DFT results

We ran r2SCAN, harmonic on Fr₂CsH₃ (space group No. 164) and found that its entropy of lattice vibrations at 298 K at the r2SCAN level is 235.2 J/(mol K), its largest vibrational wavenumber at the Brillouin-zone centre (r2SCAN, LO shift omitted) is 693 cm-1, its largest imaginary phonon frequency (r2SCAN, given as negative, 0 if none) is 0 cm-1, its min ω_opt(Γ) (r2SCAN, < 0 if imaginary) is 26 cm-1, its mean vibrational frequency from the r²SCAN functional is 269 cm-1 and its zero-point energy (r2SCAN) is 50.0 meV atom⁻¹. When NiCuTe (space group No. 216) (at 20 GPa) is calculated with PBEsol+DMFT, the linear specific heat coefficient γ is 3.270 mJ/(mol K²). We ran r2SCAN, quasi-harmonic to first order, at constant pressure, with the electrons' part, if any on Fe₃GaGe₂ (space group No. 191) and found that its C_P (r²SCAN, T = 300 K) is 141.6 J/(mol K). When Zr2NbCo2 (space group Immm) is calculated with DFT-r2SCAN, the energy above the convex hull is 114 meV atom⁻¹, the atomisation energy per atom is 5.59 eV atom⁻¹, the electronic DOS g(E_F) is 0.81 per eV per atom, the bare electronic specific heat coefficient γ is 9.50 mJ/(mol K²) and the density is 7.75 g cm⁻³. When Sn₂NbSe₃Te₃ (space group No. 156) is calculated with PBEsol+DMFT, the linear specific heat coefficient γ is 14.166 mJ/(mol K²). We ran PBEsol+DMFT on orthorhombic SrRuO₃ and found that its linear specific heat coefficient γ is 31.990 mJ/(mol K²). As measured, it has a Sommerfeld coefficient of 33 mJ/(mol K²). When MgCu2Au (space group Pmmn) is calculated with DFT-r2SCAN, the energy above the convex hull is 92 meV atom⁻¹, the atomisation energy per atom is 3.44 eV atom⁻¹, the electronic DOS g(E_F) is 0.28 per eV per atom, the bare electronic specific heat coefficient γ is 2.60 mJ/(mol K²), the density is 10.05 g cm⁻³ and the ΔH_f (incl. SOC) is -0.226 eV atom⁻¹. When amorphous Al72Si28 oxynitride with 40% N is calculated with r2SCAN+rVV10 (remark: a learned potential made the glass), the vibrational entropy S_vib at room temperature is 1.46 k_B per atom and the zero-point energy (ZPE) is 97.4 meV atom⁻¹.